## Fe6OF11 in Amm2
r2SCAN+U results
Nv at 300 K: 7.8e+20 per cm³
energy separation to the next valence band of the same spin: 0.24 eV
absolute energy difference between the majority- and minority-spin VBMs: 0.17 eV

## Ca3Al2P4 in C2/c
r2SCAN with spin–orbit coupling results
r²SCAN bandgap including SOC: 1.55 eV

## Pb2Hf3S8 in C2/m
r2SCAN+rVV10 results
E_form: -1.43 eV/atom

## Ca2Rh3PdAs4 in P-4m2
r2SCAN results
E_form: -0.81 eV/atom